compound & space group & functional & result \\
\hline
PtPdCoNi & Imma & DFT (r2SCAN) & conventional cell volume (16 atoms) 211.4 Å³; volume per atom 13.21 Å³ \\
MnNi$_{6}$Al & P4/mmm & DFT (r2SCAN) & conventional cell volume 88.63 Å³; number of atoms in the cell 8; volume per atom 11.08 Å³ \\
half-Heusler TiCoAs & - & DFT-LDA & conventional cell volume (12 atoms) 165.8 Å³; volume per atom 13.82 Å³ \\
B33 ZrNi & Cmcm & BEEF-vdW & conventional cell volume 135.7 Å³; number of formula units Z 4 \\
Cu$_{2}$MgHfO$_{4}$ & P2/m & DFT (r2SCAN) & conventional cell volume 99.76 Å³; number of atoms in the cell 8 \\
Al4Bi3As & P-43m & r2SCAN+rVV10 & conventional cell volume (Z = 1) 234.4 Å³; volume per atom 29.30 Å³ \\
AgSn$_{5}$ & Cmmm & DFT (r2SCAN) & conventional cell volume (12 atoms) 307.5 Å³ \\
Cd3PbS2Te2 & R3m & DFT (r2SCAN) & conventional cell volume (hexagonal axes, Z = 3) 769.6 Å³ \\
Bi$_{8}$Ge$_{3}$O$_{18}$ & Cc & DFT (r2SCAN) & conventional cell volume (Z = 4) 1740 Å³; volume per atom 15.00 Å³ \\
RbAg$_{2}$Cl$_{3}$ & Immm & DFT-LDA & conventional cell volume 289.5 Å³; number of formula units Z 2 \\
Th3P4-type Nd$_{3}$Te$_{4}$ & - & LAK & conventional cell volume 921.5 Å³; number of atoms in the cell 28; volume per atom 32.91 Å³ \\
Ti2NbO5 & Pmn21 & r2SCAN+U & conventional cell volume (Z = 2) 176.3 Å³ \\
Pb$_{2}$TiO(SeO$_{3}$)$_{2}$ClF & P2$_{1}$ & DFT (r2SCAN) & conventional cell volume (28 atoms) 451.4 Å³ \\
ScMnRu$_{2}$ & P4/mmm & DFT (r2SCAN) & conventional cell volume 59.12 Å³; number of atoms in the cell 4 \\
ErPdAs & F$\bar{4}$3m & PET-OMat-S (machine-learned potential) & conventional cell volume 254.5 Å³; number of atoms in the cell 12 \\
Ti6P2O & C2/m & DFT (PBEsol) & conventional cell volume (18 atoms) 242.0 Å³ \\